Computed values

## Al1 H2 I5 (P1)
DFT-LDA results
hole effective mass (harmonic mean over directions): 0.720 mₑ
G_VRH: 7.30 GPa
Hill-averaged Young's modulus: 17.91 GPa
VRH Poisson's ratio: 0.227

## Bi3 Te8 Tl3 Zr1 (R-3m)
r2SCAN+rVV10 results
calculated Eg^dir (with SOC): 0.35 eV